DFT results

Compound, Space group, Functional, Luminous transmittance in daylight (10 nm film) [%], Localized surface plasmon resonance quality factor −ε_1/ε_2 at 633 nm, Spectral reflectance at 633 nm [%], Polarization contrast in reflectance at 633 nm [points]
AgCuHgGeSe₄, I4̄, r²SCAN+rVV10, 57, 0.00, 30, 5